Q: What does r2SCAN give for Pd6Au5Sb (Immm)?
A: The interband imaginary permittivity ε″ at 3 eV is 9.8 and the interband imaginary permittivity ε″ at 5 eV is 6.0.

Task: estimate the r2SCAN+U result for the (0 0 1) MgNiO2 surface (I4_1/amd) (top layer MgNiO2, then MgNiO2).
Answer: local magnetic moment of the topmost Ni atoms 1.65 Bohr magnetons

Q: What does r2SCAN+rVV10 give for bcc Na(110) on top of orthorhombic W2C(010)?
A: The ideal work of separation (W_sep) is 1.92 J/m² and the minimum distance across the interface d_min is 2.50 angstrom.

Q: What does r2SCAN+rVV10 give for Cs4ThNp3Se8 (R-3m)?
A: The magnetic moment per atom is 0.81 μ_B/atom.